Calculated properties

Task: estimate the r²SCAN result for In₃Ga₃Bi [R3̄].
Answer: abs. cross section per particle volume (small sphere in water, 400–700 nm) 5.7 μm²/μm³ and abs. cross section per particle volume (small sphere in water, 700–1350 nm) 1.5 μm²/μm³

Q: What does r²SCAN give for Y₂Ir₃Pd₂B₄ [Fmmm]?
A: The Vzz at the B nucleus is 1.39 ×10²¹ V/m², the EFG asymmetry parameter η at the B site is 0.65, the modulus of the boron nuclear quadrupole coupling e²Qq/h is 1.36 MHz and the highest nuclear quadrupole resonance frequency of boron is 0.728 MHz.

Task: estimate the HSE06 result for C18H26F12HgN2P2S2 [P-1].
Answer: calculated minimum direct band gap 3.76 eV, calculated band gap with SOC 3.76 eV and calculated direct gap Eg,dir with spin-orbit coupling included 3.76 eV

Task: estimate the r²SCAN result for Sr₂AgNpS₅ [Cmc2₁].
Answer: net magnetic moment μ 0.00 μ_B/atom

Task: estimate the r²SCAN result for Ti₂IrZn [P4/mmm].
Answer: elastic constant C11 301 GPa, elastic constant C12 64.2 GPa, elastic constant C13 172 GPa, elastic constant C33 206 GPa, elastic constant C44 98.1 GPa and elastic constant C66 30.7 GPa

Q: What does r²SCAN give for Cu₂Ge [P4/nmm]?
A: The formation enthalpy is 0.08 eV per atom.

Q: What does r²SCAN give for Ag₆CuF₁₂ [R3̄]?
A: The net magnetic moment μ is 0.05 μ_B/atom.

Task: estimate the r²SCAN+DMFT at 600 K result for MgNiGe2O6 [C2/c].
Answer: DMFT fractional weight of one magnetic ion species in the states at the poorer gap edge 0.00 %

Task: estimate the PBEsol result for Tl₂CaF₄ [I4/mmm] (remark: without LO-TO splitting).
Answer: highest Γ-point phonon frequency 422 cm^-1

Q: What does r²SCAN with HSE06 band edges give for O substituting for Bi in Hf₂RuPdBi₂ [I4̄2d] (in the growth that favours it most)?
A: The formation energy E_f of the defect with charge 0 for a Fermi level at the top of the valence band is 4.97 eV, the formation energy E_f of the defect with charge -1 for a Fermi level at the top of the valence band is 4.98 eV and the formation energy E_f of the defect with charge -2 for a Fermi level at the top of the valence band is 5.41 eV.

Task: estimate the HISS result for Ti2InGa [P4/mmm].
Answer: N(E) within ~0.2 eV of EF 0.423 states/eV per atom and average Fermi velocity 5.089 10⁵ m/s

Task: estimate the r²SCAN result for MgZnTe₂ [I4̄2d] (remark: signs depend on the cell's orientation).
Answer: SHG tensor component d14 25.5 pm/V